orthorhombic Li2BeSiS4 (#31); r²SCAN; magnetization M 0.00 Bohr magnetons per atom
monoclinic YBiBr6 (#12); r2SCAN+D4; magnetization M 0.00 Bohr magnetons per atom
tetragonal KLu2F7 (#127); r2SCAN+rVV10; magnetization M 0.00 Bohr magnetons per atom
monoclinic ordered Ba0.2Sr0.8O (#12); HSEsol; magnetization M 0.00 Bohr magnetons per atom
cubic Ca3GeN (#221); GGA-PBEsol; magnetization M 0.00 Bohr magnetons per atom
triclinic Li2NbS3 (#2); r²SCAN; magnetization M 0.00 Bohr magnetons per atom
K3Be4(P3O10)(PO4)2 (C2); r2SCAN+rVV10; magnetization M 0.00 Bohr magnetons per atom
elpasolite Cs2NaInBr6; r²SCAN; magnetization M 0.00 Bohr magnetons per atom
monoclinic CsCO2F (#8); PBE0; magnetization M 0.00 Bohr magnetons per atom
rhombohedral KCN (#160); r²SCAN; magnetization M 0.00 Bohr magnetons per atom
cubic TiTcAl2 (#225); r²SCAN; magnetization M 0.00 Bohr magnetons per atom
orthorhombic ScZr (#51); r2SCAN+rVV10; magnetization M 0.00 Bohr magnetons per atom
Na2CdS2 (P-3m1); r²SCAN; magnetization M 0.00 Bohr magnetons per atom
tetragonal KNb4O5F (#123); r²SCAN; magnetization M 0.00 Bohr magnetons per atom
rhombohedral CrSbO3 (#148); r²SCAN; magnetization M 0.00 Bohr magnetons per atom
tetragonal ordered K0.5Na0.5Co2As2 (#123); r²SCAN; magnetization M 0.00 Bohr magnetons per atom